Simulation summary

formula, method, result
AlGaAs2 (100) [zincblende (110)]/In6S7 (100) interface, r2SCAN+rVV10, work of separation W_sep 1.05 J m⁻²; closest atomic contact across the interface 2.24 Å; interfacial dipole shift -0.47 eV
Fd-3m LaNi2(100) on P63/mmc Hf(10-10), r2SCAN+rVV10, work of separation W_sep 3.43 J m⁻²; closest atomic contact across the interface 2.53 Å; Φ(film) − Φ(substrate) -0.544 eV